- Ga₄AuPd₃Ba₂ in P4̄m2: r²SCAN interband ε2 (3 eV) 5.5, interband ε2 (5 eV) 4.6
- YMgRh4 in F-43m: r²SCAN interband ε2 (0.5 eV) 70, interband ε2 (0.75 eV) 72, interband ε2 (1 eV) 71, interband ε2 (1.25 eV) 46, interband ε2 (1.5 eV) 44, interband ε2 (2 eV) 25
- La2YS3 in P-3m1: r²SCAN interband ε2 (3 eV) 1.7, interband ε2 (5 eV) 3.5
- AuPtLa in C2/m: r²SCAN interband ε2 (0.5 eV) 57, interband ε2 (0.75 eV) 28, interband ε2 (1 eV) 23, interband ε2 (1.25 eV) 18, interband ε2 (1.5 eV) 15, interband ε2 (2 eV) 13
- Al₉Ni₂Y₃ in Immm: r²SCAN interband ε2 (3 eV) 18, interband ε2 (5 eV) 8.8
- PdSrN in P4₂/mmc: r²SCAN interband ε2 (3 eV) 5.4, interband ε2 (5 eV) 5.2
- Pd₆Ca₂Ge in R3̄m: r²SCAN interband ε2 (0.5 eV) 43, interband ε2 (0.75 eV) 31, interband ε2 (1 eV) 23, interband ε2 (1.25 eV) 22, interband ε2 (1.5 eV) 22, interband ε2 (2 eV) 19
- Ga₅Zn₂ in R3̄m: r²SCAN interband ε2 (3 eV) 11, interband ε2 (5 eV) 2.3
- Au₄Tm in I4/m: r²SCAN interband ε2 (0.5 eV) 12, interband ε2 (0.75 eV) 12, interband ε2 (1 eV) 19, interband ε2 (1.25 eV) 35, interband ε2 (1.5 eV) 34, interband ε2 (2 eV) 23
- Ba7Bi3O2 in I4/mmm: r2SCAN+rVV10 interband ε2 (0.5 eV) 12, interband ε2 (0.75 eV) 5.9, interband ε2 (1 eV) 2.7, interband ε2 (1.25 eV) 1.2, interband ε2 (1.5 eV) 0.95, interband ε2 (2 eV) 4.8
- In₃Hf₅P in P6₃/mcm: r²SCAN interband ε2 (0.5 eV) 46, interband ε2 (0.75 eV) 29, interband ε2 (1 eV) 30, interband ε2 (1.25 eV) 24, interband ε2 (1.5 eV) 25, interband ε2 (2 eV) 20
- AlMg₁₄Si in Amm2: r²SCAN interband ε2 (3 eV) 4.0, interband ε2 (5 eV) 0.78
- Cu₃ZrSi₂ in C2/m: r²SCAN interband ε2 (3 eV) 16, interband ε2 (5 eV) 9.8
- Zn₂Ag₂MgBa in P3̄m1: r²SCAN interband ε2 (3 eV) 12, interband ε2 (5 eV) 3.3
- ZnPdZr₆ in Pm3̄: r²SCAN interband ε2 (3 eV) 10, interband ε2 (5 eV) 7.6
- La2Cu6P3 in P-62m: r²SCAN interband ε2 (3 eV) 14, interband ε2 (5 eV) 8.2
- TaYN₂ in R3̄m: r²SCAN interband ε2 (0.5 eV) 28, interband ε2 (0.75 eV) 22, interband ε2 (1 eV) 63, interband ε2 (1.25 eV) 35, interband ε2 (1.5 eV) 18, interband ε2 (2 eV) 7.0
- Ca3YIn4 in P4/mmm: r²SCAN interband ε2 (3 eV) 8.8, interband ε2 (5 eV) 5.0
- IrY₃B₇ in Cmcm: r²SCAN interband ε2 (3 eV) 11, interband ε2 (5 eV) 8.7
- AlPt₃Mg₂ in Cmmm: r²SCAN interband ε2 (3 eV) 11, interband ε2 (5 eV) 5.2
- YAg3Ga in Pmmn: r²SCAN interband ε2 (3 eV) 11, interband ε2 (5 eV) 5.5
- SnAu₄Sr in C2/m: r²SCAN interband ε2 (3 eV) 7.8, interband ε2 (5 eV) 4.9
- AlRh₄Sc₅ in P4/mmm: r²SCAN interband ε2 (0.5 eV) 85, interband ε2 (0.75 eV) 54, interband ε2 (1 eV) 42, interband ε2 (1.25 eV) 24, interband ε2 (1.5 eV) 21, interband ε2 (2 eV) 12
- Zn₂Cu₂Ba in C2/c: r²SCAN interband ε2 (0.5 eV) 89, interband ε2 (0.75 eV) 52, interband ε2 (1 eV) 31, interband ε2 (1.25 eV) 23, interband ε2 (1.5 eV) 20, interband ε2 (2 eV) 12